chalcopyrite copper gallium diselenide (CuGaSe2), temperature: 300 / self-consistent phonons (a learned potential corrected by r2SCAN, on DFT's structure as the potential relaxed it when warm) / vibrational free energy at 300 K from SCPH with an r2SCAN-corrected potential: -30.6 meV/atom / SCPH phonon entropy S_ph(300 K) from an ML potential with an r²SCAN correction: 144.8 J/(mol K) / dynamical stabilization temperature (SCPH, r2SCAN-corrected potential): 0.0 K / SCPH anharmonicity σ at T = 300 K excluding zero-point fluctuations (interatomic potential corrected to the r2SCAN level): 0.25
LaBeGeH (P3m1, no. 156), temperature: 300 / self-consistent phonons (a learned potential corrected by r2SCAN, on DFT's structure as the potential relaxed it when warm) / vibrational free energy at 300 K from SCPH with an r2SCAN-corrected potential: 50.2 meV/atom / SCPH phonon entropy S_ph(300 K) from an ML potential with an r²SCAN correction: 85.6 J/(mol K) / dynamical stabilization temperature (SCPH, r2SCAN-corrected potential): 0.0 K